Task: estimate the GGA-PBEsol result for CaTeO4 [P6222].
Answer: conventional cell volume (Z = 3) 329.3 Å³ and volume per atom 18.30 Å³

Task: estimate the r2SCAN+U result for VCrO3 [R-3, No. 148].
Answer: volume of the conventional unit cell (hexagonal axes) 297.9 Å³ and number of formula units Z 6

Q: What does MACE-MPA-0 (machine-learned potential) give for Zn4HfSc3 [P4/mmm, No. 123]?
A: The unit cell volume (Z = 1) is 147.1 Å³ and the volume per atom is 18.39 Å³.

Task: estimate the PBE0 result for tremolite (Ca2Mg5Si8O24H2).
Answer: cell volume V 915.9 Å³ and number of atoms in the cell 82

Q: What does GGA-PBEsol give for Cu2TiSi [F-43m, No. 216]?
A: The unit cell volume (Z = 4) is 204.2 Å³.

Q: What does r2SCAN meta-GGA give for GaPtZrLi [F-43m, No. 216]?
A: The volume of the unit cell (Z = 4) is 251.0 Å³.

Task: estimate the r2SCAN meta-GGA result for Sc4Mg3Cu [P4/mmm].
Answer: cell volume V 175.0 Å³ and number of atoms in the cell 8

Q: What does r2SCAN meta-GGA give for InRb2H5 [I4mm, No. 107]?
A: The volume of the conventional unit cell (16 atoms) is 325.5 Å³ and the volume per atom is 20.34 Å³.